Calculated properties

Calculations on beryllium sulfide (BeS) in P6_3mc with r2SCAN yield a refractive index for light polarized perpendicular to the c axis of 2.223 and a refractive index for polarisation parallel to the c-axis of 2.225.